{"formula": "Sr3Se2Te", "sg": "P-3m1, trigonal", "xc": "PET-OMat-S+D3(BJ) (machine-learned potential)", "volume of the conventional unit cell [Å³]": 192.4, "number of formula units Z": 1}
{"formula": "CsNaHgF6", "sg": "P312, trigonal", "xc": "PBEsol", "volume of the conventional unit cell (Z = 1) [Å³]": 187.9, "volume per atom [Å³]": 20.88}
{"formula": "ScY2AlGaN5", "sg": "Cm, monoclinic", "xc": "PET-OMat-S (machine-learned potential)", "volume of the conventional unit cell [Å³]": 284.9, "number of atoms in the cell": 20}
{"formula": "calcium fluoride", "sg": "Fm-3m, cubic", "xc": "revPBE", "volume of the conventional unit cell [Å³]": 174.9, "number of formula units Z": 4, "volume per atom [Å³]": 14.57}
{"formula": "Cs2LiVO4", "sg": "Cmc21", "xc": "r²SCAN", "volume of the conventional unit cell (Z = 4) [Å³]": 605.1}
{"formula": "Ca2Ag2Al", "sg": "Immm, orthorhombic", "xc": "HSE06", "volume of the conventional unit cell [Å³]": 246.0, "number of formula units Z": 2}
{"formula": "CuAlS2", "sg": "R-3m", "xc": "PET-OMat-S (machine-learned potential)", "volume of the conventional unit cell (hexagonal axes, 12 atoms) [Å³]": 226.4}
{"formula": "WRu3Al2", "sg": "P4/mmm", "xc": "r²SCAN", "volume of the conventional unit cell (6 atoms) [Å³]": 82.89, "volume per atom [Å³]": 13.81}